Formula, Symmetry, Functional, Result
nickel disulfide (NiS₂), "Pnnm, no. 58", DFT (r2SCAN), second-order elastic constant C11 209 GPa; second-order elastic constant C12 50.9 GPa; second-order elastic constant C13 50.8 GPa; second-order elastic constant C22 195 GPa; second-order elastic constant C23 43.5 GPa; second-order elastic constant C33 160 GPa
Hf₃Zr₂Mn, "Cmmm, no. 65", DFT (r2SCAN), second-order elastic constant C44 52.4 GPa; second-order elastic constant C55 45.3 GPa; second-order elastic constant C66 51.7 GPa
GdNi₂Si₂, "I4/mmm, no. 139", DFT (r2SCAN), second-order elastic constant C11 246 GPa; second-order elastic constant C12 71.2 GPa; second-order elastic constant C13 106 GPa; second-order elastic constant C33 219 GPa; second-order elastic constant C44 91.7 GPa; second-order elastic constant C66 59.2 GPa
Mg₂HfIn₃, "Cmmm, no. 65", DFT (r2SCAN), second-order elastic constant C11 123 GPa; second-order elastic constant C12 39.7 GPa; second-order elastic constant C13 46.7 GPa; second-order elastic constant C22 115 GPa; second-order elastic constant C23 50.6 GPa; second-order elastic constant C33 118 GPa